HSE06 hybrid DFT run on Zr4SnSiC2 [P-6m2, No. 187] finished: calculated band gap = 0.00 eV
HSE06 hybrid DFT run on Cd2GeO4 [Fddd, No. 70] finished: calculated band gap = 2.68 eV [expt.: Cd2GeO4 (amorphous): optical gap = 3.4 eV]
GGA-PBEsol run on Pb2Cd2SnSe5 [R-3m], R-3m order with 0% unlike pairs finished: calculated band gap = 0.27 eV
HSE06 hybrid DFT run on K2Ir3O9 [I23, No. 197] finished: calculated band gap = 0.00 eV